{"compound": "non-crystalline O63.64La18.18Si18.18", "system": "holes trapped by the film itself, ⟨…⟩ over sites", "method": "hybrid DFT (HSE06)", "remark": "this method failed its lab check; a learned potential made the glass", "effective correlation energy U (charge +1) [eV]": -0.77}
{"compound": "non-crystalline Al50N50", "system": "H substituting for N, ⟨…⟩ over sites", "method": "hybrid DFT (HSE06)", "remark": "this method failed its lab check in oxides; a learned potential made the glass; only 2 of 6 sites gave a value", "effective correlation energy U (charge 0) [eV]": 2.25}